- Sc2SbTe (P63/mmc): r2SCAN+rVV10, quasi-harmonic to first order, at constant pressure, with the electrons' part, if any constant-pressure heat capacity Cp at 300 K computed with the r2SCAN functional 98.0 J/(mol K)